Calculated properties

Compound & Symmetry & Method & Result \\
\hline
CaHOF & Pmn21 & PET-OMAD-S (machine-learned potential) & volume of the conventional unit cell (8 atoms) 95.22 Å³; volume per atom 11.90 Å³ \\
SnVS$_{2}$Se$_{2}$ & P-3m1 & DFT (LDA) & conventional cell volume (6 atoms) 120.5 Å³ \\